First-principles data

At the DFT (PBE) level, TiO$_{2}$ (titania) in Fd$\bar{3}$m, no. 227 shows a volume of the unit cell of 593.5 Å³ and a number of formula units Z of 8.
At the r2SCAN+U level, NiO in P63/mmc shows a unit cell volume of 36.92 Å³ and a number of formula units Z of 2.
According to r2SCAN+rVV10, CsLaMnS$_{3}$ in Cmcm, no. 63 has a unit-cell volume of 715.7 Å³ and a number of atoms in the cell of 24.
At the DFT-LDA level, NbWS$_{2}$Se$_{2}$ in P3m1, no. 156 shows a unit cell volume (6 atoms) of 113.3 Å³.
According to r2SCAN meta-GGA, BaPbGa4O8 in Imm2 has a cell volume (28 atoms) of 415.5 Å³ and a volume per atom of 14.84 Å³.
According to MS-B86bl, MgMnSTe in P4/mmm, no. 123 (remark: not the ground state) has a volume of the unit cell of 87.75 Å³, a number of formula units Z of 1 and a volume per atom of 21.94 Å³.
According to DFT (PBEsol), Pd$_{8}$Al in I4/mmm, no. 139 has a unit-cell volume (Z = 2) of 259.0 Å³ and a volume per atom of 14.39 Å³.
At the PBE+D3 level, γ-cuprous bromide shows a cell volume (Z = 4) of 182.4 Å³.
At the MACE-MPA-0 (machine-learned potential) level, RbTaO$_{3}$ (rubidium tantalate) in R3m, no. 160 shows a cell volume V (hexagonal axes) of 206.2 Å³, a number of formula units Z of 3 and a volume per atom of 13.75 Å³.
According to r2SCAN meta-GGA, Mg12Ga6Al in R-3 has a volume of the unit cell (hexagonal axes) of 1120 Å³ and a number of formula units Z of 3.
According to GFN1-xTB (tight binding), LiCuAg2Cl4 in Pmm2 has a cell volume V (8 atoms) of 183.4 Å³ and a volume per atom of 22.93 Å³.
According to r2SCAN meta-GGA, Cs2AgAl3F12 in R-3m has a unit cell volume (hexagonal axes) of 794.9 Å³ and a number of formula units Z of 3.
According to r2SCAN meta-GGA, LaNi$_{2}$Al$_{3}$ in Cmcm, no. 63 has a unit cell volume (24 atoms) of 404.2 Å³.
At the DFT (PBEsol) level, Zr$_{2}$S$_{3}$Te in C2, no. 5 shows a conventional cell volume of 371.4 Å³, a number of formula units Z of 2 and a volume per atom of 30.95 Å³.
According to DFT (PBEsol), KLiMn$_{3}$O$_{6}$ in C2, no. 5 has a unit cell volume of 255.8 Å³ and a number of atoms in the cell of 22.
According to DFT (PBEsol), A15 Nb3Ga in Pm-3n has a unit-cell volume of 134.3 Å³ and a number of formula units Z of 2.
According to rigid-ion Morse (force field), calcio-olivine (C2S) has a unit-cell volume (28 atoms) of 387.9 Å³ and a volume per atom of 13.85 Å³.
According to MACE-MPA-0 (machine-learned potential), SnGeO4 in Cmmm has a unit cell volume (12 atoms) of 133.5 Å³.
At the GFN1-xTB (tight binding) level, InP (indium(III) phosphide) in P4$_{2}$/mnm, no. 136 shows a unit cell volume of 226.6 Å³ and a number of atoms in the cell of 8.
At the PET-OMAD-S (machine-learned potential) level, HfSi4Ge2C7 in Cm shows a conventional cell volume (28 atoms) of 322.0 Å³.
At the r2SCAN meta-GGA level, Np$_{2}$AsH$_{2}$Se in P$\bar{3}$m1, no. 164 shows a unit cell volume (6 atoms) of 104.4 Å³.
At the PET-OMat-S+D3(BJ) (machine-learned potential) level, Y4CdAs4S in R3m shows a conventional cell volume (hexagonal axes) of 945.6 Å³ and a number of atoms in the cell of 30.
At the vdW-DF3-opt2 level, L12 PdCu3 in Pm-3m shows a unit cell volume (4 atoms) of 50.28 Å³.
According to HSE06+D3, ErCl$_{3}$ (erbium(III) chloride) in C2/m, no. 12 has a unit cell volume of 456.6 Å³, a number of atoms in the cell of 16 and a volume per atom of 28.54 Å³.